Simulation summary

## Cu2Al2SeS3 (space group C2)
DFT-LDA results
unit-cell volume: 293.7 Å³
number of atoms in the cell: 16

## FeAsS (space group P21212)
r²SCAN results
unit-cell volume (Z = 4): 172.1 Å³

## Al5N2As2Sb (space group R3m)
PET-OMAD-S (machine-learned potential) results
unit-cell volume (hexagonal axes, Z = 3): 544.3 Å³
volume per atom: 18.14 Å³

## Zn3In2S6 (space group P3m1)
AM05 results
unit-cell volume (Z = 1): 234.4 Å³
volume per atom: 21.31 Å³

## cubic strontium titanium trioxide (space group Pm-3m)
GGA-PBEsol results
unit-cell volume: 59.27 Å³
number of atoms in the cell: 5

## V2NiH6 (space group I4/mmm)
GGA-PBEsol results
unit-cell volume (Z = 2): 106.0 Å³
volume per atom: 5.890 Å³

## CaGa4O7 (space group C2/c)
SevenNet-0 (machine-learned potential) results
unit-cell volume: 674.1 Å³
number of atoms in the cell: 48
volume per atom: 14.04 Å³

## Al4Sb3P (space group P-43m)
GGA-PBEsol results
unit-cell volume (8 atoms): 214.8 Å³

## alpha-gallium sesquioxide (space group R-3c)
PET-OMat-S (machine-learned potential) results
unit-cell volume (hexagonal axes, Z = 6): 303.0 Å³

## MoGeSi (space group P4mm)
GGA-PBEsol results
unit-cell volume: 168.7 Å³
number of atoms in the cell: 12

## CrNbF6 (space group P-1)
r2SCAN+rVV10 results
unit-cell volume (Z = 1): 105.8 Å³

## ZrSnTe4 (space group Cmc21)
rev-vdW-DF2 results
unit-cell volume: 759.0 Å³
number of formula units Z: 4

## face-centered cubic metallic silver
GGA-PBEsol results
unit-cell volume (4 atoms): 66.61 Å³

## GePb8C3 (space group P3m1)
r²SCAN results
unit-cell volume: 316.8 Å³
number of formula units Z: 1

## TiPtNi2Si4 (space group Pm)
WC results
unit-cell volume: 109.6 Å³
number of atoms in the cell: 8

## SrCu2As2 (space group I4/mmm)
r2SCAN+rVV10 results
unit-cell volume: 187.1 Å³
number of formula units Z: 2
volume per atom: 18.71 Å³

## ScMo5 (space group Cmmm)
GGA-PBEsol results
unit-cell volume: 189.9 Å³
number of formula units Z: 2

## InGa3Al2P6 (space group Pmm2)
GFN1-xTB (tight binding) results
unit-cell volume (Z = 1): 270.5 Å³

## Si3BP5 (space group P3m1)
r2SCAN+rVV10 results
unit-cell volume (9 atoms): 154.9 Å³

## zinc-blende ZnS (space group F-43m)
GGA-PBEsol results
unit-cell volume (8 atoms): 153.8 Å³
volume per atom: 19.23 Å³

## hematite (diiron trioxide)
r2SCAN+U, at 300 K with vibrations results
unit-cell volume (hexagonal axes, Z = 6): 307.5 Å³
volume per atom: 10.25 Å³

## Nb2Mn3Al (space group P63/mmc)
r2SCAN+rVV10 results
unit-cell volume (12 atoms): 175.2 Å³

## Ce3BiTe2 (space group P-3m1)
r2SCAN+rVV10 results
unit-cell volume: 202.6 Å³
number of atoms in the cell: 6

## Cs2SrZn2S4 (space group C2/m)
WC results
unit-cell volume (Z = 2): 487.3 Å³